First-principles data

compound	symmetry	case	theory	remark	result
Ba<sub>2</sub>O<sub>3</sub>Sr	Immm, orthorhombic	vacancy on the O sublattice, Wyckoff position 4j (0.5, 0, 0.15)	r2SCAN with HSE06 band edges	further charges may be stable	trap level E<sub>t</sub> − E<sub>v</sub> (2+/+) 2.21 eV; trap depth E<sub>c</sub> − E<sub>t</sub> (2+/+) 1.33 eV
Ag<sub>3</sub>AsS<sub>4</sub>	Pmn2<sub>1</sub>, orthorhombic	S-on-As antisite	HSE06	-	trap level E<sub>t</sub> − E<sub>v</sub> (+/0) 0.99 eV; trap depth E<sub>c</sub> − E<sub>t</sub> (+/0) 0.58 eV; trap level E<sub>t</sub> − E<sub>v</sub> (0/-) 1.09 eV; trap depth E<sub>c</sub> − E<sub>t</sub> (0/-) 0.48 eV
HfZrO4	Pc	Si on Hf's site next to interstitial H, an ordered alloy	r2SCAN	-	trap level E<sub>t</sub> − E<sub>v</sub> (+/-) 2.81 eV
Al4SbAs3	P-43m	interstitial Sb	HSE06	further charges may be stable	trap level E<sub>t</sub> − E<sub>v</sub> (3+/+) 0.19 eV; trap depth E<sub>c</sub> − E<sub>t</sub> (3+/+) 1.17 eV; trap level E<sub>t</sub> − E<sub>v</sub> (+/-) 1.13 eV; trap depth E<sub>c</sub> − E<sub>t</sub> (+/-) 0.23 eV
BaAlF5	P21/c	interstitial F	r2SCAN with HSE06 band edges	-	trap level E<sub>t</sub> − E<sub>v</sub> (+/0) 1.08 eV; trap depth E<sub>c</sub> − E<sub>t</sub> (+/0) 8.60 eV; trap level E<sub>t</sub> − E<sub>v</sub> (0/-) 2.80 eV; trap depth E<sub>c</sub> − E<sub>t</sub> (0/-) 6.87 eV